Simulation summary

At the r²SCAN level, Ba2GaGe in #11 shows an elastic constant (C46) of 6.4 GPa.
At the r2SCAN+rVV10 level, Cu2MgSSiTe3 in #8 shows an elastic constant (C44) of 33.2 GPa, an elastic constant (C55) of 33.8 GPa, an elastic constant (C66) of 15.6 GPa, an elastic constant (C15) of -0.2 GPa, an elastic constant (C25) of 0.0 GPa and an elastic constant (C35) of -1.2 GPa.
According to r2SCAN+U, BaNiMo2O8 in R-3 has an elastic constant (C11) of 109 GPa, an elastic constant (C12) of 36.3 GPa, an elastic constant (C13) of 32.5 GPa, an elastic constant (C33) of 54.8 GPa, an elastic constant (C44) of 33.3 GPa and an elastic constant (C14) of 16.7 GPa.
At the r2SCAN+rVV10 level, Ba2NiP2 in #12 shows an elastic constant (C46) of 5.7 GPa.
According to r²SCAN, BaIr4Se8 in #12 has an elastic constant (C11) of 138 GPa, an elastic constant (C12) of 70.8 GPa, an elastic constant (C13) of 68.8 GPa, an elastic constant (C22) of 198 GPa, an elastic constant (C23) of 56.0 GPa and an elastic constant (C33) of 161 GPa.
According to r²SCAN, Ga3Rh2Sc2 in #12 has an elastic constant (C46) of -0.6 GPa.
According to r²SCAN, Be2GeP4Si in #82 has an elastic constant (C16) of 0.3 GPa.
At the r2SCAN+U level, CaCrMg14O16 in #47 shows an elastic constant (C44) of 137 GPa, an elastic constant (C55) of 130 GPa and an elastic constant (C66) of 141 GPa.
At the r²SCAN level, NbPt2Ti in #65 shows an elastic constant (C11) of 394 GPa, an elastic constant (C12) of 157 GPa, an elastic constant (C13) of 92.1 GPa, an elastic constant (C22) of 406 GPa, an elastic constant (C23) of 162 GPa and an elastic constant (C33) of 427 GPa.
According to r2SCAN+U, FeO8P2SrZn in #2 has an elastic constant (C24) of 7.5 GPa, an elastic constant (C25) of -7.9 GPa, an elastic constant (C26) of 8.4 GPa, an elastic constant (C34) of -6.3 GPa, an elastic constant (C35) of -8.0 GPa and an elastic constant (C36) of 3.5 GPa.
According to r²SCAN, Al6CuGaLa2 in #99 has an elastic constant (C11) of 139 GPa, an elastic constant (C12) of 41.2 GPa, an elastic constant (C13) of 57.2 GPa, an elastic constant (C33) of 138 GPa, an elastic constant (C44) of 62.0 GPa and an elastic constant (C66) of 58.4 GPa.
According to r2SCAN+rVV10, C22H30FeO4 in #2 has an elastic constant (C24) of 1.6 GPa, an elastic constant (C25) of 0.0 GPa, an elastic constant (C26) of -4.3 GPa, an elastic constant (C34) of 3.3 GPa, an elastic constant (C35) of -2.6 GPa and an elastic constant (C36) of -0.1 GPa.
At the r2SCAN+rVV10 level, AuCsMgS2 in #67 shows an elastic constant (C44) of 18.7 GPa, an elastic constant (C55) of 13.2 GPa and an elastic constant (C66) of 7.4 GPa.
At the r²SCAN level, LaRu2Sn2Y in #8 shows an elastic constant (C44) of 36.8 GPa, an elastic constant (C55) of 33.3 GPa, an elastic constant (C66) of 51.1 GPa, an elastic constant (C15) of -0.6 GPa, an elastic constant (C25) of 9.7 GPa and an elastic constant (C35) of -18.6 GPa.
At the r2SCAN+rVV10 level, C9H15NO7S in #1 shows an elastic constant (C45) of 0.5 GPa, an elastic constant (C46) of 0.6 GPa and an elastic constant (C56) of 0.7 GPa.
At the r²SCAN level, GaLaPRh2 in #129 shows an elastic constant (C11) of 188 GPa, an elastic constant (C12) of 125 GPa, an elastic constant (C13) of 124 GPa, an elastic constant (C33) of 209 GPa, an elastic constant (C44) of 68.0 GPa and an elastic constant (C66) of 46.5 GPa.
At the r²SCAN level, AgGa3La2 in #69 shows an elastic constant (C44) of 49.4 GPa, an elastic constant (C55) of 30.4 GPa and an elastic constant (C66) of 31.3 GPa.
According to r²SCAN, Ba2Mg4SbSn3 in #115 has an elastic constant (C11) of 69.5 GPa, an elastic constant (C12) of 26.4 GPa, an elastic constant (C13) of 25.3 GPa, an elastic constant (C33) of 74.9 GPa, an elastic constant (C44) of 29.2 GPa and an elastic constant (C66) of 19.5 GPa.
At the r²SCAN level, As2BeGe in #122 shows an elastic constant (C11) of 134 GPa, an elastic constant (C12) of 49.1 GPa, an elastic constant (C13) of 47.1 GPa, an elastic constant (C33) of 137 GPa, an elastic constant (C44) of 70.6 GPa and an elastic constant (C66) of 71.6 GPa.
At the r²SCAN level, Bi2CaO4 in #15 shows an elastic constant (C44) of 24.0 GPa, an elastic constant (C55) of 28.9 GPa, an elastic constant (C66) of 22.3 GPa, an elastic constant (C15) of 11.1 GPa, an elastic constant (C25) of -0.8 GPa and an elastic constant (C35) of 14.8 GPa.
At the r²SCAN level, Ir2O7Sr3 in #13 shows an elastic constant (C44) of 93.4 GPa, an elastic constant (C55) of 57.2 GPa, an elastic constant (C66) of 34.2 GPa, an elastic constant (C15) of 20.4 GPa, an elastic constant (C25) of -11.6 GPa and an elastic constant (C35) of -0.4 GPa.
At the r2SCAN+rVV10 level, Te4VW in #8 shows an elastic constant (C11) of 50.9 GPa, an elastic constant (C12) of 23.9 GPa, an elastic constant (C13) of 28.3 GPa, an elastic constant (C22) of 128 GPa, an elastic constant (C23) of 31.1 GPa and an elastic constant (C33) of 123 GPa.
According to r²SCAN, Pd8P2Te in C2/m has an elastic constant (C44) of 35.9 GPa, an elastic constant (C55) of 23.0 GPa, an elastic constant (C66) of 60.0 GPa, an elastic constant (C15) of -13.6 GPa, an elastic constant (C25) of 15.2 GPa and an elastic constant (C35) of 1.6 GPa.
At the r2SCAN+U level, CoF5Sr in #15 shows an elastic constant (C11) of 137 GPa, an elastic constant (C12) of 19.0 GPa, an elastic constant (C13) of 49.4 GPa, an elastic constant (C22) of 111 GPa, an elastic constant (C23) of 47.8 GPa and an elastic constant (C33) of 99.9 GPa.
According to r2SCAN+rVV10, Bi2InZn2 in #139 has an elastic constant (C11) of 52.1 GPa, an elastic constant (C12) of 35.4 GPa, an elastic constant (C13) of 24.4 GPa, an elastic constant (C33) of 59.5 GPa, an elastic constant (C44) of 16.1 GPa and an elastic constant (C66) of 3.0 GPa.
According to r²SCAN, CaGaInSc in #99 has an elastic constant (C11) of 72.2 GPa, an elastic constant (C12) of 42.9 GPa, an elastic constant (C13) of 47.8 GPa, an elastic constant (C33) of 71.5 GPa, an elastic constant (C44) of 49.8 GPa and an elastic constant (C66) of 55.1 GPa.
At the r²SCAN level, Ca2SnGeN4 in Pmn21 (remark: elastically unstable) shows an elastic constant (C44) of 71.7 GPa, an elastic constant (C55) of 36.2 GPa and an elastic constant (C66) of -22.2 GPa.
At the r²SCAN level, InMg11Y in #12 shows an elastic constant (C11) of 86.7 GPa, an elastic constant (C12) of 19.5 GPa, an elastic constant (C13) of 22.4 GPa, an elastic constant (C22) of 82.5 GPa, an elastic constant (C23) of 27.8 GPa and an elastic constant (C33) of 79.2 GPa.
At the r²SCAN level, Ag4AuLa in #216 shows an elastic constant (C11) of 125 GPa, an elastic constant (C12) of 77.7 GPa and an elastic constant (C44) of 22.5 GPa.
According to r²SCAN, Ir3La2MgSi4 in #115 has an elastic constant (C11) of 214 GPa, an elastic constant (C12) of 96.8 GPa, an elastic constant (C13) of 112 GPa, an elastic constant (C33) of 214 GPa, an elastic constant (C44) of 72.7 GPa and an elastic constant (C66) of 35.3 GPa.
At the r²SCAN level, Li2NaSb in #225 shows an elastic constant (C11) of 54.0 GPa, an elastic constant (C12) of 19.4 GPa and an elastic constant (C44) of 33.0 GPa.
At the r²SCAN level, Ba3SrMg2Si4O14 in Cm shows an elastic constant (C11) of 164 GPa, an elastic constant (C12) of 56.4 GPa, an elastic constant (C13) of 61.8 GPa, an elastic constant (C22) of 161 GPa, an elastic constant (C23) of 61.6 GPa and an elastic constant (C33) of 137 GPa.